First-principles data

[r²SCAN+U] cobalt metagermanate (space group No. 15), (010) surface plane, terminated by 2 O over Co: tensile surface stress averaged over directions = 1.2 N/m
[r²SCAN+rVV10] BaAs3 (space group No. 12), (001) surface plane, terminated by Ba over As: tensile surface stress averaged over directions = 0.0 N/m
[r²SCAN+rVV10] Na3GeTe3 (space group P21/c), (100) surface, ending in Na over Te: tensile surface stress averaged over directions = 0.3 N/m
[r²SCAN] ordered Hf0.2Zr0.8N (space group No. 87), (110) surface plane, terminated by ZrN over ZrN and HfN: tensile surface stress averaged over directions = 1.6 N/m
[r²SCAN] Ti3P-type Nb3Si, (001) surface plane, terminated by Nb over Nb and NbSi: tensile surface stress averaged over directions = 1.9 N/m
[r²SCAN] TiSi2O6 (space group No. 15), (100) surface plane, terminated by half a plane of O over Si, half a plane of O and O: tensile surface stress averaged over directions = -1.3 N/m
[r²SCAN+rVV10] Ba2Sb2O2Se3 (space group C2/m), (31-1) surface, ending in O over Se: tensile surface stress averaged over directions = 0.2 N/m
[r²SCAN] Al9NiCa (space group No. 194), (10-10) surface plane, terminated by half a plane of Ca over Al: tensile surface stress averaged over directions = 0.3 N/m
[r²SCAN] Zn2SiO5 (space group Imm2), (110) surface, ending in half a plane of O over ZnO: tensile surface stress averaged over directions = -0.3 N/m
[r²SCAN] MgCd (space group Pmma), (001) surface, ending in Mg over Cd: tensile surface stress averaged over directions = 0.6 N/m
[r²SCAN] C14 Be2Mo (space group No. 194), (10-10) surface plane, terminated by half a plane of Be over 2 Be and Mo2Be: tensile surface stress averaged over directions = 2.2 N/m
[r²SCAN] L10 iron palladium (space group No. 123), (100) surface plane, terminated by half a plane of Fe over Pd: tensile surface stress averaged over directions = 1.6 N/m